Electrons in CaMg3Si4O12 (C2) was studied in HSE06 with spin–orbit coupling, where its max. power factor/τ (T = 300 K) equals 2.8 ×10¹⁰ W/(m K² s), its max. power factor/τ (T = 600 K) equals 7.8 ×10¹⁰ W/(m K² s) and its max. power factor/τ (T = 900 K) equals 14 ×10¹⁰ W/(m K² s).

Electrons as charge carriers in Al2AuCuTe4 (No. 82) was studied in HSE06 with spin–orbit coupling, where its max. power factor/τ (T = 300 K) equals 13 ×10¹⁰ W/(m K² s), its max. power factor/τ (T = 600 K) equals 43 ×10¹⁰ W/(m K² s) and its max. power factor/τ (T = 900 K) equals 74 ×10¹⁰ W/(m K² s).